BaGe2F6 [C2/c, no. 15] was studied in DFT-r2SCAN, where its electron mass (at 2° from the normal to the ab plane) equals 1.9 m_e, its electron mass (along b) equals 4.6 m_e and its electron mass (at 2° from a) equals 5.2 m_e. Within DFT-r2SCAN, K2ZnSnF6 [R-3, no. 148] is found to have an energy above hull of 99 meV/atom, a cohesive energy of 3.85 eV/atom, a density of 3.91 g/cm³ and a formation energy with spin-orbit coupling of -2.671 eV/atom. PbSe3 [P21/m] was studied in r²SCAN+rVV10, where its mean phonon frequency (Pb) equals 66 cm-1 and its mean phonon frequency (Se) equals 124 cm-1. Within DFT-r2SCAN, Sc6SbAs2S3 [C2/m, no. 12] is found to have a resistivity times mean free path along worst axis of 26.0 ×10⁻¹⁶ Ω m². Within r²SCAN+rVV10, Ag3AsSe4 [Pmn21, no. 31] is found to have an energy above hull of 39 meV/atom, a cohesive energy of 3.01 eV/atom and a density of 6.03 g/cm³. Mo2IrPt5 [Amm2, no. 38] was studied in DFT-PBEsol, where its formation energy equals -0.24 eV/atom. Cu2MgSiS3Te [Cm, no. 8] was studied in HISS, where its volume equals 20.8 Å³/atom. Within DFT-r2SCAN, CaY3Co [Pm-3m] is found to have a mean Bader basin volume (Ca) of 20.7 Å³, a mean Bader basin volume (Y) of 29.2 Å³ and a mean Bader basin volume (Co) of 45.4 Å³. ordered Sn0.5Ge0.125Si0.375 [Pmm2, no. 25] was studied in DFT-PBEsol, where its shear modulus (Hill average) equals 31.42 GPa, its Young's modulus (Hill average) equals 79.58 GPa, its Poisson's ratio (Hill average) equals 0.267, its Vickers hardness (empirical estimate) equals 4.744 GPa, its longitudinal speed of sound in a polycrystal equals 4.529 km/s and its transverse speed of sound in a polycrystal equals 2.555 km/s. SrLaMnO4 [I4mm, no. 107] was studied in r²SCAN+U, where its width of hyperbolic range equals 0.27 eV and its mean interband ε2 from 800 to 2500 nm equals 2.3. TiVHf2S8 [P-3m1] was studied in r²SCAN+D3(BJ), where its volume equals 20.3 Å³/atom. Within DFT-r2SCAN, YMgRh4Sb2 [R-3m, no. 166] is found to have a formation energy of -0.68 eV/atom. Within r²SCAN+rVV10, AgGaTeS [Cc, no. 9] (300 K) is found to have a frequency below which heat is carried (50%) of 25 cm-1 and a frequency below which heat is carried (90%) of 111 cm-1. LaGaO3/SrHf0.5Ti0.5O3 on LaGaO3(001) was studied in a dielectric-dependent hybrid + SOC, where its hole barrier from the first layer into the second equals 0.116 eV, its calculated first layer's gap equals 5.822 eV and its calculated second layer's gap equals 4.817 eV. LaICl2 [P21/m, no. 11] was studied in r²SCAN+rVV10 shifted to the HSE06 gap, where its onset of direct absorption at 1 per μm equals 4.22 eV, its calculated onset above band gap equals 0.14 eV, its onset of direct absorption at 10 per μm equals 4.45 eV, its direct absorption at 589 nm equals 0.00 per μm and its efficiency of an ideal solar cell 0.5 μm thick by direct absorption equals 0.0 %. Within DFT-HSE06, Na6AuF12 [P-1] is found to have a calculated band gap of 2.38 eV. PbTe(111) (Fm-3m) on Bi2Te3(0001) (R-3m) was studied in r²SCAN+rVV10, where its work of separation equals 0.38 J/m² and its shortest distance across equals 3.46 Å. Within DFT-HSE06, sodium orthostannate (Na4SnO4) [P-1, no. 2] is found to have a calculated least direct gap of 3.77 eV, a calculated band gap with spin-orbit coupling of 3.77 eV and a calculated least direct gap with spin-orbit coupling of 3.77 eV. A neutral Pt-on-Ta antisite defect (PtTa) (8-fold site) in Ta8Pt [I4/mmm, no. 139] (supercell size: 27 atoms, chemical potential limit: Ta-rich) was studied in rev-vdW-DF2 (remark: doubtful: it includes the strain energy of another functional's geometry), where its formation energy equals 1.21 eV. Within r²SCAN+rVV10, ZnBeTe2 [Cm, no. 8] (600 K) is found to have a frequency below which heat is carried (50%) of 40 cm-1 and a frequency below which heat is carried (90%) of 96 cm-1. Within DFT-HSE06, RbCdP [P63/mmc, no. 194] is found to have a calculated band gap of 1.01 eV. Within DFT-r2SCAN, Sr2Ni3ZnAs4 [P-4m2, no. 115] is found to have a formation energy of -0.70 eV/atom. Ba5In2As6 [Pbam, no. 55] was studied in r²SCAN+rVV10 shifted to the HSE06 gap, where its refractive index at long wavelengths equals 3.20, its electronic permittivity equals 10.2, its refractive index at 589 nm equals 3.39, its birefringence at long wavelengths equals 0.184, its birefringence at 589 nm equals 0.279 and its onset of direct absorption at 1 per μm equals 1.15 eV. Within r²SCAN+rVV10, NbPd3(112) (I4/mmm) on Pd3B(010) (Pnma) is found to have a work of separation of 3.56 J/m², a shortest distance across of 2.64 Å and a contact potential of 0.55 eV. Within r²SCAN + SOC, Ti2V3Cr [R-3m, no. 166] is found to have a spin magnetisation of 0.27 T. Ca2Al3O5(OH)3 [Cmce, no. 64] was studied in DFT-r2SCAN, where its mean phonon frequency (Ca) equals 214 cm-1, its mean phonon frequency (Al) equals 479 cm-1, its mean phonon frequency (O) equals 454 cm-1 and its mean phonon frequency (H) equals 1640 cm-1. Within r²SCAN+U+rVV10, Rb3Mn2PdCl9 [P-3m1, no. 164] is found to have a calculated band gap of 1.20 eV. Within DFT-r2SCAN, AgAu6Sn [P-6m2, no. 187] is found to have an absorption of a small sphere in water (400 to 700 nm) of 23 μm²/μm³ and an absorption of a small sphere in water (700 to 1350 nm) of 2.5 μm²/μm³. Within DFT-r2SCAN, Ba3Cu2Sc2O5S2 [I4/mmm, no. 139] is found to have a gap slope with pressure of -6.8 meV/GPa, a calculated gap slope with log volume of 0.61 eV, a calculated least direct gap slope with log volume of 0.60 eV and a hydrostatic bulk modulus of 89.0 GPa. BiOS [I4/mmm, no. 139] was studied in HSE06 + SOC, where its undoped Seebeck coefficient (a, 600 K) equals -130 μV/K, its undoped Seebeck coefficient (a, 900 K) equals -86 μV/K, its undoped Seebeck coefficient (c, 600 K) equals -16 μV/K and its undoped Seebeck coefficient (c, 900 K) equals -91 μV/K. Within DFT-r2SCAN, Hf4AuPN2 [P-6m2, no. 187] is found to have a states at the Fermi level per eV per atom of its element (Hf 5d) of 0.39, a states at the Fermi level per eV per atom of its element (Au 5d) of 0.088, a states at the Fermi level per eV per atom of its element (P 3p) of 0.071 and a states at the Fermi level per eV per atom of its element (N 2p) of 0.071. Mn3Rh2Se8 [C2/m, no. 12] was studied in DFT-r2SCAN (remark: not the ground state), where its lattice constant a equals 12.61 Å, its lattice constant b equals 7.281 Å, its lattice constant c equals 6.537 Å, its density equals 5.871 g/cm³, its mean distance to the nearest neighbour equals 2.505 Å and its β of the conventional cell equals 109.2 °.